Computed values

Within an optimally tuned hybrid (PBE-based, with a spin-orbit correction), AgAlO₂ (silver aluminium oxide) [Fmmm] is found to have a calculated excess of the least direct gap over the band gap, by the optimally tuned hybrid of 0.32 eV.

Within an optimally tuned hybrid (PBE-based, with a spin-orbit correction), TiGe3O8 [C2/m] is found to have a calculated excess of the least direct gap over the band gap, by the optimally tuned hybrid of 0.20 eV.